Computed values

Rh₂Ta (P6₃/mmc, hexagonal)
functional: PET-OMat-S (machine-learned potential)
volume of the unit cell (6 atoms): 92.63 Å³